[r2SCAN] Ni3VTe2Se2 (Cmm2, #35): zz component of the Se electric-field-gradient tensor in its principal axis system = -10.9 ×10²¹ V/m², EFG asymmetry parameter η at the Se site = 0.00
[HSE06] Pd2Sc23Ga7O48 (P1): computed band-gap energy (incl. SOC) = 3.00 eV, energy relative to competing phases = 29 meV atom⁻¹
[HSE06+SOC] IrSbSe4 (C2/m), holes: absolute Seebeck coefficient S(T = 300 K) at doping level N = 1e+18 cm⁻³ = 479 μV K⁻¹, absolute Seebeck coefficient S(T = 300 K) at doping level N = 1e+19 cm⁻³ = 284 μV K⁻¹, absolute Seebeck coefficient S(T = 300 K) at doping level N = 1e+20 cm⁻³ = 111 μV K⁻¹, absolute Seebeck coefficient S(T = 300 K) at doping level N = 1e+21 cm⁻³ = 43 μV K⁻¹
[HSE06] LiTaWO6 (P-421m): computed minimum direct energy gap = 4.57 eV
[r2SCAN with HSE06 band edges] Ba3Sn2O7 (I4/mmm, #139), vacancy on the barium sublattice (VBa), 4e Wyckoff site, (x, y, z) = (0, 0, 0.19) (remark: further charges may be stable): ZPL of the conduction-band-to-defect transition (initial charge state -1) = 2.44 eV, structural relaxation energy after a defect of charge -1 captures an electron = 0.89 eV, mean energy of the phonons coupled to electron capture by a center of charge -1 = 48 meV, lower bound on the Huang–Rhys factor S for electron capture in charge state -1 = 18.7, classical barrier for nonradiative electron capture in the -1 charge state = 0.67 eV, photoluminescence peak energy for radiative recombination of a conduction-band electron with the defect in charge state -1 = 1.55 eV
[r2SCAN+rVV10] Sr2BeSb2 (Ibam, #72), elements: metals (remark: another defect is cheaper): minimum site-exchange energy of two unlike atoms = 3.97 eV
[r2SCAN] Mn2Ga3 (P4/m, #83), (210) facet: work function Φ = 4.53 eV
[r2SCAN+rVV10] R3c BiAlO3(11-20) on Pm-3m SrTiO3(110): shortest interatomic distance across the interface = 1.85 Å
[r2SCAN+U] Co2MnV3(PO4)6 (P1, #1): P 3p orbital occupancy per atom = 1.0, occupied P 3p band centre relative to the VBM = -6.92 eV, O 2p orbital occupancy per atom = 5.0, occupied O 2p band centre relative to the VBM = -4.73 eV
[r2SCAN with HSE06 band edges] NdEr3S6 (P2_1/m, #11), substitutional fluorine impurity at the sulfur site (FS), Wyckoff position 2e (0.48, 0.25, 0.11), at the chemical potential limit most favorable to the defect (remark: further charges may be stable): formation energy at the VBM for charge state +1 = -1.27 eV, formation energy at the VBM for charge state 0 = 0.49 eV
[r2SCAN] BaSi6ON8 (Imm2, #44): r2SCAN electronic dielectric constant = 3.97
[r2SCAN+rVV10] WO2F2 (Pmc2_1, #26): average volume per atom = 19.2 Å3/atom
[HSE06+SOC] CaGaO(BO3) (Ccc2), electrons: peak relaxation-time-normalized power factor at room temperature = 3.0 ×10¹⁰ W/(m K² s), peak relaxation-time-normalized power factor at 600 K = 8.2 ×10¹⁰ W/(m K² s), peak relaxation-time-normalized power factor at 900 K = 15 ×10¹⁰ W/(m K² s)
[r2SCAN with HSE06 band edges] BaAgSF (P4/nmm, #129), antisite fluorine on the sulfur sublattice (FS), optimal growth conditions for forming the defect (remark: further charges may be stable): formation energy at the VBM for charge state 0 = 1.96 eV, formation energy at the VBM for charge state -1 = 3.32 eV
[r2SCAN+SOC] AgAuO2 (P2_1/c, #14), positive charge carriers (holes) (remark: The undoped crystal's own electrons and holes change the coefficient by 10 μV/K or more up to 10¹⁹ per cm³ at 900 K, and the second set's often at heavier doping and lower temperature too. Those values, of which some even have their sign reversed, hang on the gap, and on giving electrons and holes the same relaxation time. r2SCAN usually makes a gap too narrow. HSE06 gives these bands a gap of 1.85 eV): maximum S²σ/τ at room temperature for abs(S) ≥ 100 μV/K = 8.9 ×10¹⁰ W/(m K² s)
[r2SCAN+rVV10] Ga4Bi3As (P-43m, #215): average volume per atom = 29.1 Å3/atom
[PBEsol+DMFT] V2TiSi2C5 (P3m1, #156), under biaxial strain of +0.5% in the (0001) plane: long-time d-shell moment in the paramagnet (maximum over sites) = 0.264 μB, largest equal-time local magnetic moment of any d shell = 1.696 μB, effective mass enhancement = 1.194
[r2SCAN] Cr2Cu5Ga3 (P2_1/m, #11): average volume per atom = 12.8 Å3/atom
[r2SCAN] TaNiRh (P6_3/mmc, #194): elastic stiffness constant C11 = 412 GPa, elastic stiffness constant C12 = 254 GPa, elastic stiffness constant C13 = 131 GPa, elastic stiffness constant C33 = 494 GPa, elastic stiffness constant C44 = 68.5 GPa
[PBEsol] YGa2AlAs4 (I-42m): formation energy from the elements = -0.40 eV per atom
[r2SCAN] Rh2SnSb (Pmn2_1, #31): computed VBM–CBM gap = 0.00 eV
[PBEsol] CaIn4Sb2 (R-3m, #166) (remark: doubtful: the cell is unstable against strain in DFT): c11 = 42.35 GPa, c12 = 50.29 GPa, c13 = 27.07 GPa, c33 = 63.19 GPa, c44 = -23.65 GPa
[r2SCAN+SOC] AgPS (Pnma, #62) (remark: The undoped crystal's own electrons and holes change the coefficient by 10 μV/K or more up to 10¹⁹ per cm³ at 600 K and up to 10²⁰ at 900 K, and the second set's often at heavier doping and lower temperature too. Those values, of which some even have their sign reversed, hang on the gap, and on giving electrons and holes the same relaxation time. r2SCAN usually makes a gap too narrow. HSE06 gives these bands a gap of 0.89 eV): intrinsic Saa(300 K) = 534 μV K⁻¹, intrinsic Saa(600 K) = 356 μV K⁻¹, intrinsic Saa(900 K) = 298 μV K⁻¹, intrinsic b-axis thermopower at room temperature = -118 μV K⁻¹, intrinsic b-axis thermopower at 600 K = -132 μV K⁻¹, intrinsic b-axis thermopower at 900 K = -130 μV K⁻¹
[r2SCAN] Fe2CoRh6 (Fmmm): zz component of the Fe electric-field-gradient tensor in its principal axis system = -1.75 ×10²¹ V/m², EFG asymmetry parameter η at the Fe site = 0.12, zz component of the Co electric-field-gradient tensor in its principal axis system = -2.47 ×10²¹ V/m², EFG asymmetry parameter η at the Co site = 0.09, Co quadrupolar coupling constant CQ (absolute value) = 25.1 MHz, frequency of the uppermost Co NQR line = 5.38 MHz
[r2SCAN+rVV10] bilayer HfNBr: work of separation = 0.265 J m⁻², shear stiffness Ks = 10.0 GPa/nm, vdW gap between facing atomic planes = 3.26 Å
[r2SCAN+rVV10] C10H8Br2HgN2S2 (C2/c, #15): zz component of the N electric-field-gradient tensor in its principal axis system = -6.76 ×10²¹ V/m², N quadrupolar coupling constant CQ (absolute value) = 3.34 MHz, frequency of the uppermost N NQR line = 2.64 MHz, zz component of the S electric-field-gradient tensor in its principal axis system = -24.8 ×10²¹ V/m², EFG asymmetry parameter η at the S site = 0.79
[r2SCAN] HfZrSi (Ima2, #46): cell length a = 5.236 Å, b lattice parameter = 6.594 Å, lattice parameter c = 6.594 Å, density ρ = 8.689 g cm⁻³, mean nearest-neighbour (NN) spacing = 2.744 Å
[DD-r2SCANH] YScTa2O8 (C2, #5), substitutional phosphorus impurity at the oxygen site (PO) (site 4 of 4), 1-in-16 replacement (remark: doubtful): computed maximum gap around the Fermi energy = 2.236 eV
[r2SCAN] Ag2Au2SnPbO4 (C2, #5), under biaxial strain of -1% in the (001) plane: lowest optical phonon frequency at Γ (imaginary shown as negative) = 24.92 1/cm
[r2SCAN] LuNi2B2C (I4/mmm, #139): Ni quadrupolar coupling constant CQ (absolute value) = 9.07 MHz, frequency of the uppermost Ni NQR line = 4.53 MHz, zz component of the B electric-field-gradient tensor in its principal axis system = -1.37 ×10²¹ V/m², EFG asymmetry parameter η at the B site = 0.00, B quadrupolar coupling constant CQ (absolute value) = 1.34 MHz, frequency of the uppermost B NQR line = 0.670 MHz
[PBEsol] MgIn7 (Fm-3m, #225) (remark: doubtful): mean density of states in a window of roughly ±0.2 eV centred on EF = 0.328 states/eV per atom
[r2SCAN with HSE06 band edges] CuBSeS (Cc, #9), vacancy on the selenium sublattice (VSe): (2+/0) charge transition level above the VBM = 0.34 eV, (2+/0) charge transition level below the CBM = 2.04 eV, acceptor ionization energy (0/1-) = 1.14 eV, (0/1-) charge transition level below the CBM = 1.23 eV, (1-/2-) charge transition level above the VBM = 1.78 eV, (1-/2-) charge transition level below the CBM = 0.59 eV